Crystal; Method; Peak n-type ZT at 300 K with the calculated lattice thermal conductivity
CuPt-type In0.5Ga0.5P; derived from AMSET without the carriers' screening of phonons (r2SCAN's bands fitted to HSE06's, with spin-orbit coupling), and from the phonons' Boltzmann equation (r2SCAN); 0.00